DFT results

compound, symmetry, method, result
Pd2LaLi2, "Fmmm, No. 69", r2SCAN+SOC, unit-cell volume 392.1 Å³; number of formula units Z 4; volume per atom 19.61 Å³
Ni6O5F2, "R-3m, No. 166", r2SCAN+U+rVV10, unit cell volume (hexagonal axes) 372.8 Å³; number of atoms in the cell 39
ZnKP, "P63/mmc, No. 194", r²SCAN, unit-cell volume (6 atoms) 144.7 Å³
AuPt3, "Pm-3m, No. 221", MACE-MPA-0 (machine-learned potential), unit cell volume 64.48 Å³; number of atoms in the cell 4
Hf3Ge, "Pm-3n, No. 223", PET-OMAD-S (machine-learned potential), volume of the unit cell (Z = 2) 155.5 Å³; volume per atom 19.44 Å³
CuNi2Mo, "P-6m2, No. 187", PET-OMat-S (machine-learned potential), unit cell volume 49.80 Å³; number of atoms in the cell 4
VRuO5, "P4/nmm, No. 129", r2SCAN+rVV10, unit-cell volume 176.4 Å³; number of atoms in the cell 14
Ir3Ni4Ta2Se, "I4/mmm, No. 139", r2SCAN+rVV10, unit cell volume (40 atoms) 577.2 Å³
Hg2Ge2P3Sb, "C2, No. 5", GGA-PBEsol, cell volume V 385.6 Å³; number of formula units Z 2
Al2GaInN4, "P3m1, No. 156", GGA-PBEsol, unit cell volume 190.0 Å³; number of formula units Z 2
AlInTe2, "R-3m, No. 166", r²SCAN, unit cell volume (hexagonal axes) 344.4 Å³; number of formula units Z 3; volume per atom 28.70 Å³
Al3InAs4, "P1, No. 1", PET-OMat-S (machine-learned potential), unit cell volume (8 atoms) 199.2 Å³